HSE06 hybrid DFT predicts that the cubic Gd2O3(1 1 0) surface in Ia-3 (Gd4O6 termination above GdO2, from the bulk band edges) has a surface electron affinity (EA) of 0.38 eV. Experimentally, Gd2O3 (Ia-3) has a surface electron affinity of 2.5 eV.